DFT results

compound & space group & method & remark & result \\
\hline
orthorhombic ZrTi5O2 & Imm2 & hybrid DFT (HSE06) & doubtful: the cells may differ in a second way, such as a distortion that only some of them made, so their differences needn't come from the stated change & unit cell volume (16 atoms) 225.8 Å³ \\
orthorhombic RuIrGeSi & Cmmm & hybrid DFT (HSE06) & - & volume of the conventional unit cell 213.6 Å³; number of atoms in the cell 16 \\
tetragonal LiN3 & I4/mcm & optPBE-vdW & - & conventional cell volume 172.6 Å³; number of atoms in the cell 16; volume per atom 10.79 Å³ \\
trigonal Hf2Zr3N4 & P-3m1 & MACE-MPA-0 (machine-learned potential) & - & unit cell volume (Z = 1) 119.5 Å³; volume per atom 13.28 Å³ \\